Simulation summary

Calculations on Na1 O2 V1 (space group C2/m, #12) with PBEsol yield a unit-cell volume (8 atoms) of 80.08 Å³ and a volume per atom of 10.01 Å³. With SOGGA, we obtain for Fe3 Ni2 (space group I4/mmm, #139) a unit-cell volume of 107.4 Å³ and a number of atoms in the cell of 10.